First-principles data

Compound	Symmetry	Functional	Result
V9O17	P-1	r2SCAN+U	mean V Bader volume 7.1 Å^3; mean O Bader volume 11.6 Å^3
Ni2Ho5Sb	I4/mcm, #140	r²SCAN	mean Ho Bader volume 19.9 Å^3; mean Ni Bader volume 25.0 Å^3; mean Sb Bader volume 38.9 Å^3
Sc3Mn3S8	C2/m, #12	r²SCAN	mean Mn Bader volume 13.0 Å^3; mean Sc Bader volume 10.0 Å^3; mean S Bader volume 27.7 Å^3
Nb4Hf2C3P3	C2/c, #15	r²SCAN	mean Hf Bader volume 11.7 Å^3; mean Nb Bader volume 12.4 Å^3; mean C Bader volume 12.6 Å^3; mean P Bader volume 19.4 Å^3
W2AmKO8	C2/m, #12	r²SCAN	mean K Bader volume 18.8 Å^3; mean Am Bader volume 17.0 Å^3; mean W Bader volume 9.1 Å^3; mean O Bader volume 14.0 Å^3
SnAuSc	P63mc, #186	r²SCAN	mean Sc Bader volume 12.3 Å^3; mean Au Bader volume 27.5 Å^3; mean Sn Bader volume 24.6 Å^3
ZrSrTl2Se4	P2/m, #10	r2SCAN+rVV10	mean Tl Bader volume 30.7 Å^3; mean Sr Bader volume 18.6 Å^3; mean Zr Bader volume 14.3 Å^3; mean Se Bader volume 33.7 Å^3
Sr8Mg	I4/mmm	r²SCAN	mean Sr Bader volume 47.9 Å^3; mean Mg Bader volume 79.0 Å^3
fluorite-type SrCl2	-	r2SCAN+rVV10	mean Sr Bader volume 18.6 Å^3; mean Cl Bader volume 31.7 Å^3
PtNi2Sc8	C2/m, #12	r²SCAN	mean Sc Bader volume 13.9 Å^3; mean Ni Bader volume 33.2 Å^3; mean Pt Bader volume 41.5 Å^3
Eu2CoS2O14Te2	P-1, #2	r2SCAN+U	mean Eu Bader volume 15.2 Å^3; mean Co Bader volume 8.5 Å^3; mean Te Bader volume 19.0 Å^3; mean S Bader volume 3.5 Å^3; mean O Bader volume 15.0 Å^3
Rh2IrPt	R-3m	r²SCAN	mean Rh Bader volume 13.5 Å^3; mean Ir Bader volume 14.5 Å^3; mean Pt Bader volume 15.5 Å^3
Pt4PdCo4	I4/mmm, #139	r²SCAN	mean Co Bader volume 10.3 Å^3; mean Pd Bader volume 14.2 Å^3; mean Pt Bader volume 16.5 Å^3
Mg4YLa3	P4/mmm, #123	r²SCAN	mean La Bader volume 32.8 Å^3; mean Y Bader volume 24.7 Å^3; mean Mg Bader volume 30.2 Å^3
Be2CeBa2As4	C2/m, #12	r2SCAN+rVV10	mean Ba Bader volume 27.8 Å^3; mean Ce Bader volume 19.8 Å^3; mean Be Bader volume 3.3 Å^3; mean As Bader volume 34.9 Å^3
LaP5	P21/m, #11	r²SCAN	mean La Bader volume 21.9 Å^3; mean P Bader volume 21.9 Å^3